Simulation summary

TiNbBi [P4/nmm] / HSE06 / unit cell volume: 116.2 Å³ / number of atoms in the cell: 6 / volume per atom: 19.37 Å³